DFT results

With r2SCAN+rVV10, we obtain for R-3m YOF(01-12) on I41/amd Mo2N(101), which rearranged (remark: this method missed its lab check) a static permittivity of the film along the normal of 12.1. Calculations on HfAuIn (Cmcm) with optB86b-vdW yield a density of states within about 0.2 eV of the Fermi level of 0.412 states/eV per atom.